With PBE, we obtain for copper hydride [P6$_3$mc, #186] a cell volume V (4 atoms) of 31.96 Å³ and a volume per atom of 7.990 Å³. With r2SCAN, we obtain for Li2S [Pnma] a cell volume V of 172.7 Å³ and a number of atoms in the cell of 12.